Computed values

At the MACE-MPA-0 (machine-learned potential) level, Mn3Ir3Co3PbSi2 [Imm2, #44] shows a cell volume (Z = 2) of 326.0 Å³.

According to r2SCAN, LaHfFe2 [P2/m, #10] has a unit cell volume (80 atoms) of 1591 Å³ and a volume per atom of 19.89 Å³.

At the r2SCAN level, Mn2Pd6B [Fm-3m, #225] shows a cell volume V of 514.8 Å³ and a number of formula units Z of 4.

At the r2SCAN level, Pt3PdGe2Si2 [Pm, #6] shows a volume of the conventional unit cell (8 atoms) of 125.9 Å³ and a volume per atom of 15.73 Å³.

According to PBEsol, Ru7Ni3 [P-6m2, #187] has a cell volume V of 126.1 Å³, a number of formula units Z of 1 and a volume per atom of 12.61 Å³.

At the PBE level, Rb2CuTaSe4 [Fddd, #70] shows a unit cell volume of 2096 Å³ and a number of formula units Z of 8.

According to r2SCAN, CsNb16V9Cr12Si6Bi2 [P-6m2, #187] has a unit cell volume of 748.4 Å³, a number of atoms in the cell of 46 and a volume per atom of 16.27 Å³.

At the PBE level, Gd2Mg2PdAg3 [Pn-3m, #224] shows a cell volume V of 343.7 Å³ and a number of formula units Z of 2.

According to PBEsol, KICl2 [P63/mmc, #194] has a unit cell volume (8 atoms) of 329.6 Å³.

According to PBEsol, Ni3Cu3Sn2 [R-3m, #166] has a cell volume (hexagonal axes, Z = 3) of 318.5 Å³.

At the r2SCAN level, HfMoSn2S8 [C2/m] shows a cell volume V (Z = 2) of 552.8 Å³.

At the PBE level, Ba2V2Te2O11 [P21/m, #11] shows a cell volume of 579.7 Å³ and a number of formula units Z of 2.